Computed values

Formula	Space group	System	Functional	Remark	Net moment [μB per atom]	experimental value
strontium manganese rhodium germanide (SrMnRhGe2)	I-4m2	(100) slab, 8.2-Å-thick slab	r2SCAN	-	0.7	-
dwornikite (NiSO4·H2O)	-	-	rVV10	in its own antiferromagnetic order	0.0	-
MnGa4	Im-3m	+4.5% shear strain between [110] and [001]	v2-sregTM	not the ground state	0.2	-
rubidium cerium mercury iodide (RbCeHg2I8)	P-1	-	r2SCAN+U	-	0.1	-
strontium gold oxide (Sr3Au2O4)	Pnnm	-	r2SCAN	-	0.0	-
bismuth ferrite	P4mm	+3% uniaxial strain parallel to [100]	SCAN	-	0.0	BiFeO3 (perovskite): saturation moment per atom = 0.01 μB (in a saturating field, 5 K, weak ferromagnetism of canted antiferromagnet, epitaxial film, SQUID magnetometry)
intermetallic TiRu2	P-3m1	-	r2SCAN	-	0.0	-
indium gallium antimonide (In7GaSb8)	F-43m	-	r2SCAN+rVV10	-	0.0	-
yttrium gold nitride (Y3AuN)	Cmcm	-	r2SCAN	-	0.2	-
manganese iridium oxide (Mn2IrO6)	P-42_1m	-	r2SCAN+U	the magnetic order is undecided	0.0	-
CaYbInS4	Pnma	-	r2SCAN+rVV10	-	0.0	-
intermetallic Sc3MgCd4	Im-3m	-	r2SCAN	-	0.0	-